Simulation summary

CO2 (P42/mnm), at 2 GPa by PET-MAD-S 1.6+D3(BJ) (machine-learned potential) => minimum optical phonon frequency ω$_{min}$ at the Γ point (imaginary modes negative) 127.1 1/cm
Ti-Pd-In compound Ti$_{2}$Pd$_{2}$In (P4/mbm, tetragonal) by r2SCAN => orbital-resolved DOS at E$_{F}$ for Ti 3d (eV⁻¹ per Ti atom) 1.26, orbital-resolved DOS at E$_{F}$ for Pd 4d (eV⁻¹ per Pd atom) 0.22, orbital-resolved DOS at E$_{F}$ for In 5s (eV⁻¹ per In atom) 0.025, orbital-resolved DOS at E$_{F}$ for In 5p (eV⁻¹ per In atom) 0.33
As$_{4}$Be$_{2}$SiSn (I-4, tetragonal) by HISS => minimum optical phonon frequency ω$_{min}$ at the Γ point (imaginary modes negative) 107.7 1/cm
KCuCl$_{3}$ (potassium copper chloride) (P4$_{2}$/mbc, tetragonal) by HSE06 => mean altermagnetic spin-splitting energy calculated with the HSE06 hybrid functional 0.011 eV
CrH$_{16}$C$_{8}$O$_{2}$Br$_{2}$ (P-1, triclinic) by r2SCAN+rVV10 => chromium electric field gradient (V$_{zz}$) -4.77 ×10²¹ V/m², asymmetry parameter of the electric field gradient at Cr 0.64, absolute value of the nuclear quadrupole coupling constant of chromium 17.3 MHz, maximum chromium nuclear quadrupole resonance (NQR) frequency 9.22 MHz, oxygen electric field gradient (V$_{zz}$) -20.0 ×10²¹ V/m², asymmetry parameter of the electric field gradient at O 0.69
ScNbP (scandium niobium phosphide) (Pnma, orthorhombic) by r2SCAN => reflectance at 450 nm 46 %, reflectance at 550 nm 50 %, reflectance at 633 nm 53 %, reflectance at 650 nm 53 %
As$_{2}$LaO$_{8}$Y (I-4, tetragonal) by r2SCAN => one-dimensional rms displacement of La atoms at 298 K 0.067 Å, one-dimensional rms displacement of Y atoms at 298 K 0.070 Å, one-dimensional rms displacement of As atoms at 298 K 0.062 Å, one-dimensional rms displacement of O atoms at 298 K 0.084 Å
Mn-Fe-Ni compound Mn$_{2}$Fe$_{5}$Ni$_{7}$ (P4/mmm, tetragonal), Ag-on-Ni substitution (site 2 of 4), 14.3% Ag by PBEsol => density of states within about 0.4 eV of the Fermi energy 1.043 states/eV per atom, spin polarization near the Fermi level -2.97 %, maximum local spin moment 2.663 Bohr magnetons
Cd$_{2}$ZnO$_{3}$ (cadmium zinc oxide) (Imm2, orthorhombic) by r2SCAN shifted to the HSE06 gap => calculated absorption onset energy minus bandgap 0.01 eV, direct-transition absorption onset at α = 10 × 10⁴ cm⁻¹ 1.70 eV, direct absorption coefficient at 589 nm 12 per μm, photovoltaic efficiency limit of a 0.5 μm film from direct optical transitions 32.6 %
Ba$_{2}$ZnHfSe$_{5}$ (barium zinc hafnium selenide) (Cmc2$_{1}$, orthorhombic) by r2SCAN+rVV10 => E above hull 29 meV/atom, E$_{coh}$ 4.70 eV/atom, ρ$_{calc}$ 6.10 g/cm³, formation energy per atom including spin-orbit coupling -1.772 eV/atom
film of molybdenum disilicide (001) on boron(01-12) by r2SCAN+rVV10 => d$_{min}$ (film–substrate) 1.91 Å, interface dipole (ID) -0.32 eV
HgZnAsBr (Pna21) by r2SCAN+rVV10 => mean atomic volume 29.2 Å³/atom